First-principles data

We ran r2SCAN meta-GGA on Mg2TcN3 (No. 2) and found that its energy offset ΔE to the next same-spin valence band is 0.17 eV. When Y2FePuO8 (No. 65) is calculated with r²SCAN+U, the energy offset ΔE to the next same-spin valence band is 0.01 eV. We ran r²SCAN+rVV10 on BaCe2Si2S8 (No. 9) and found that its energy offset ΔE to the next same-spin valence band is 0.00 eV and its splitting between the highest spin-up and highest spin-down valence states is 1.20 eV. We ran r²SCAN+U on BaTi6O11 (Cmc21) and found that its energy offset ΔE to the next same-spin valence band is 0.02 eV. When Cs3Sr2UO6 (No. 12) is calculated with r²SCAN+U, the energy offset ΔE to the next same-spin valence band is 1.42 eV and the splitting between the highest spin-up and highest spin-down valence states is 1.36 eV. We ran r²SCAN+U on YCrUO6 (No. 163) and found that its energy offset ΔE to the next same-spin valence band is 0.00 eV. When KBiMn2Cl8 (No. 2) is calculated with r²SCAN+U+rVV10, the energy offset ΔE to the next same-spin valence band is 0.12 eV. We ran r2SCAN meta-GGA on Ra2YPuO6 (No. 225) and found that its energy offset ΔE to the next same-spin valence band is 0.01 eV. When Na2CdIrCl8 (No. 10) is calculated with r²SCAN+rVV10, the energy offset ΔE to the next same-spin valence band is 0.00 eV. When Cr4OF11 (No. 2) is calculated with r²SCAN+U, the energy offset ΔE to the next same-spin valence band is 0.01 eV and the splitting between the highest spin-up and highest spin-down valence states is 2.03 eV. When Ca13Nb3Si8O36 (No. 1) is calculated with r2SCAN meta-GGA, the energy offset ΔE to the next same-spin valence band is 2.25 eV and the splitting between the highest spin-up and highest spin-down valence states is 2.27 eV. We ran r²SCAN+rVV10 on Cs2ReI4Cl2 (No. 12) and found that its energy offset ΔE to the next same-spin valence band is 0.02 eV.